MgCdSe2 [P3m1]
functional: PET-MAD-S 1.6 (machine-learned potential)
cell volume V: 110.2 Å³
number of formula units Z: 1

FeCoGeSi [P2_1]
functional: PET-OMat-S (machine-learned potential)
cell volume V (Z = 2): 93.84 Å³

C4H16N10O6S [P-1]
functional: r²SCAN+rVV10
cell volume V (Z = 2): 637.9 Å³

Mn2PtB2 [Cmmm]
functional: HSE
cell volume V: 112.8 Å³
number of atoms in the cell: 10

HfZrTiSSe5 [P1]
functional: r²SCAN+D3(BJ)
cell volume V (Z = 1): 214.5 Å³
volume per atom: 23.83 Å³

Li3BiO4 [Pmn2_1]
functional: BLYP
cell volume V (Z = 2): 211.6 Å³
volume per atom: 13.23 Å³

Be3MgO4 [I-42m]
functional: r²SCAN
cell volume V: 126.8 Å³
number of atoms in the cell: 16
volume per atom: 7.927 Å³

Sc4B2SbTe [P-6m2]
functional: vdW-DF2
cell volume V: 167.9 Å³
number of atoms in the cell: 8
volume per atom: 20.98 Å³

BeCdSnO4 [I-4]
functional: r²SCAN+D3(BJ)
cell volume V: 185.7 Å³
number of formula units Z: 2

bcc barium
functional: PET-MAD-S 1.6 (machine-learned potential)
cell volume V: 125.9 Å³
number of atoms in the cell: 2
volume per atom: 62.97 Å³

alpha-lithium nitride
functional: rVV10
cell volume V: 44.08 Å³
number of formula units Z: 1

cadmium metastannate [Cm]
functional: MACE-MPA-0 (machine-learned potential)
cell volume V: 263.0 Å³
number of atoms in the cell: 20
volume per atom: 13.15 Å³